{"compound": "Ra2AcAg5S6", "space_group": "C2/m, #12", "method": "r²SCAN+rVV10", "energy above the convex hull [meV atom⁻¹]": 0.0, "cohesive energy E_c [eV atom⁻¹]": 4.19, "crystal density [g/cm^3]": 6.79, "formation enthalpy with spin-orbit coupling [eV atom⁻¹]": -1.224}
{"compound": "Cd2Pd3O8", "space_group": "R-3m, #166", "method": "r²SCAN", "energy above the convex hull [meV atom⁻¹]": 0.0, "cohesive energy E_c [eV atom⁻¹]": 3.65, "crystal density [g/cm^3]": 6.84}
{"compound": "KZrVO5", "space_group": "C2/c", "method": "r²SCAN", "energy above the convex hull [meV atom⁻¹]": 28, "cohesive energy E_c [eV atom⁻¹]": 6.14, "crystal density [g/cm^3]": 3.63}
{"compound": "C12H21F2NO3S", "space_group": "P21, #4", "method": "r²SCAN+rVV10", "energy above the convex hull [meV atom⁻¹]": 205, "cohesive energy E_c [eV atom⁻¹]": 4.35, "crystal density [g/cm^3]": 1.39}
{"compound": "Sr6Cr2RuO12", "space_group": "P-1, #2", "method": "r²SCAN+U", "energy above the convex hull [meV atom⁻¹]": 6, "crystal density [g/cm^3]": 5.49}
{"compound": "CsBr2F", "space_group": "P4/mmm", "method": "r²SCAN+rVV10", "energy above the convex hull [meV atom⁻¹]": 11, "cohesive energy E_c [eV atom⁻¹]": 2.67, "crystal density [g/cm^3]": 4.02}
{"compound": "RbTl2Sn2Cl7", "space_group": "Imm2, #44", "method": "r²SCAN+rVV10", "energy above the convex hull [meV atom⁻¹]": 73, "cohesive energy E_c [eV atom⁻¹]": 3.16, "crystal density [g/cm^3]": 4.07, "formation enthalpy with spin-orbit coupling [eV atom⁻¹]": -1.318}
{"compound": "α-BaCr2O7", "method": "r²SCAN", "energy above the convex hull [meV atom⁻¹]": 0.0, "cohesive energy E_c [eV atom⁻¹]": 5.11, "crystal density [g/cm^3]": 3.66}
{"compound": "K2SnS6O21", "space_group": "P-3, #147", "method": "r²SCAN", "energy above the convex hull [meV atom⁻¹]": 0.0, "cohesive energy E_c [eV atom⁻¹]": 4.26, "crystal density [g/cm^3]": 2.63, "formation enthalpy with spin-orbit coupling [eV atom⁻¹]": -1.517}
{"compound": "Pt(PO4)(OH)", "space_group": "P-1, #2", "method": "r²SCAN", "energy above the convex hull [meV atom⁻¹]": 0.0, "cohesive energy E_c [eV atom⁻¹]": 4.64, "crystal density [g/cm^3]": 6.05, "formation enthalpy with spin-orbit coupling [eV atom⁻¹]": -1.457}
{"compound": "AgCd3Cl8", "space_group": "C2/m, #12", "method": "r²SCAN+rVV10", "energy above the convex hull [meV atom⁻¹]": 18, "cohesive energy E_c [eV atom⁻¹]": 2.67, "crystal density [g/cm^3]": 4.15}
{"compound": "NaPtPaS3", "space_group": "Cmcm, #63", "method": "r²SCAN", "energy above the convex hull [meV atom⁻¹]": 71, "cohesive energy E_c [eV atom⁻¹]": 5.09, "crystal density [g/cm^3]": 7.00, "formation enthalpy with spin-orbit coupling [eV atom⁻¹]": -1.414}